Simulation summary

InTi₂ (space group No. 164) by PBEsol+DMFT at 600 K with a fixed double counting → magnetic ions' share of the states at the poorer edge of the gap by DMFT, taken as 0 if there is no gap or a wide band sets it 0.00 %
CaSn2S5 (space group P-1) by r²SCAN+rVV10 → electron mass (at 20° from the normal to the ac plane) 0.25 m_e, electron mass (at 13° from [1−1−1]) 0.39 m_e, electron mass (at 15° from [101]) 0.49 m_e
Ga₅Ru₆Ge (space group No. 65) by r2SCAN → mean Bader charge (Ru) -0.54 e, mean Bader charge (Ga) 0.58 e, mean Bader charge (Ge) 0.37 e
Sn₃LiSe₄ (space group No. 139) by r²SCAN+rVV10 → shear modulus 25 GPa, Young's modulus 65 GPa
BeNa₂B₂O₅ (space group No. 15), missing boron atom, optimal growth conditions for forming the defect by r²SCAN with HSE06 band edges → formation energy with Fermi level at valence band top (charge +2) 1.15 eV, formation energy with Fermi level at valence band top (charge +1) 1.46 eV, formation energy with Fermi level at valence band top (charge 0) 3.92 eV, formation energy with Fermi level at valence band top (charge -1) 7.10 eV, formation energy with Fermi level at valence band top (charge -2) 11.29 eV, formation energy with Fermi level at valence band top (charge -3) 16.23 eV
Rh2InSn (space group I4/mmm) by r2SCAN → electrons per atom (filled shells, Rh 4d) 8.5, band centre from the Fermi level (filled shells, Rh 4d) -2.74 eV, electrons per atom (filled shells, In 5s) 1.0, band centre from the Fermi level (filled shells, In 5s) -7.14 eV, electrons per atom (filled shells, In 5p) 2.0, band centre from the Fermi level (filled shells, In 5p) -4.66 eV
CdCaPH (space group No. 186) by MACE-MPA-0 (machine-learned potential) (remark: without LO-TO splitting) → highest zone-center phonon frequency 1369 cm-1
HgMgO₂ (space group No. 166), uniaxial strain ∥ [11̄00]: +2% by PBEsol → lowest optical phonon at the zone centre (negative if imaginary) 128.2 cm⁻¹
(010)-oriented RbSb surface (space group No. 14), film thickness 14.3 Å by r2SCAN → mean distance to the nearest neighbour 3.256 Å, distance between the film's outermost nuclei 13.32 Å, shortest distance between two atoms 2.743 Å
As₂OS₂ (space group No. 1), T = 300 K by r²SCAN+rVV10 → median speed (heat carriers along the best direction) 1.5 km/s, median lifetime (heat carriers along the best direction) 7.7 ps
copper(II) thiocyanate (Cu(SCN)₂) (space group No. 2) by r²SCAN+rVV10 → elastic constant (C11) 25.5 GPa, elastic constant (C12) 17.0 GPa, elastic constant (C13) 10.6 GPa, elastic constant (C22) 138 GPa, elastic constant (C23) 9.4 GPa, elastic constant (C33) 23.7 GPa
HgCe₂K₃S₆ (space group No. 12) by HSE06 → sizes of the largest moments within atomic spheres (Ce) 0.65 μB